Simulation summary

Calculations on K3Ag3BiSb [R3m] with r2SCAN yield a volume of 31.6 Å^3/atom.
With r2SCAN, we obtain for AlGaN2 [P3m1, no. 156] a volume of 10.9 Å^3/atom.